DFT results

Within r²SCAN, hexagonal La₄Si₅Zn₃ (P6̄m2) is found to have an absorptive part ε2 of the interband dielectric function averaged from 800 to 2500 nm of 27.
Within r2SCAN with HSE06 band edges, Li at the Ca position in rhombohedral Ca₂Hf₇O₁₆ (R3̄) (in the growth regime where the defect forms most readily) (remark: further charges may be stable) is found to have a midgap formation energy of 0.25 eV.
Within vdW-DF3-opt1, hexagonal PRhTa (P6̄2m) is found to have an electronic density of states near the Fermi level (within about 0.2 eV) of 0.533 states/eV per atom.
a P4̄m2 HgCdTe₂(100) [zincblende (110)]/Pnma YScO₃(001) junction was studied in r2SCAN+rVV10, where its work per unit area to separate the interface into two free surfaces equals 0.634 J/m^2, its smallest cross-interface atomic separation equals 2.22 angstrom and its interfacial dipole equals 0.562 eV.